[r2SCAN+U] Ca2CeMoO6 (space group P21/c): E_above_hull = 63 meV per atom, density = 5.12 g/cc
[r²SCAN] MnHC2O3 (space group P21/c): E_above_hull = 245 meV per atom, crystal binding energy relative to isolated atoms = 5.25 eV per atom, density = 2.91 g/cc